Calculated properties

L10 FeNi in P4/mmm, #123; CHGNet 0.3.0 (machine-learned potential); unit cell volume (2 atoms) 22.38 Å³
AlIn₂Te₄ in I4̄2m, #121; LDA; unit-cell volume (14 atoms) 455.1 Å³
BaO in P63/mmc; LDA; unit cell volume (4 atoms) 95.02 Å³
Co₂CuNi₄ in R3̄m, #166; r2SCAN; unit cell volume (hexagonal axes) 224.7 Å³; number of formula units Z 3
CoCu₁₆Mo₇O₃₂ in P1, #1; r2SCAN; conventional cell volume 718.5 Å³; number of atoms in the cell 56
wurtzite-stannite CZSiS; MACE-MPA-0 (machine-learned potential); volume of the unit cell 295.9 Å³; number of formula units Z 2
GaO₆V₃ in R3, #146; SOGGA; conventional cell volume (hexagonal axes, Z = 3) 294.1 Å³
Br₇Na₅Sr in Cmcm, #63; r2SCAN+rVV10; conventional cell volume 1412 Å³; number of formula units Z 4